We ran r2SCAN meta-GGA on AgRhS2 in R-3m and found that its maximum polar LO phonon wavenumber is 381 cm^-1.

We ran HSE06 hybrid DFT on PtTiS4 in P2/m and found that its calculated electronic band gap is 1.19 eV.

We ran r2SCAN meta-GGA on ThCr2Si2-type SrCo2P2 and found that its magnetic moment is 0.22 μB/atom.

We ran r2SCAN+U on Ca2TaVO6 in P-1 and found that its modulus of rigidity (G) is 99.4 GPa, its Young modulus is 251 GPa, its Poisson coefficient is 0.26, its ρ_calc is 5.79 g/cm^3, its K is 176 GPa and its elastic anisotropy index Aᵁ is 0.14.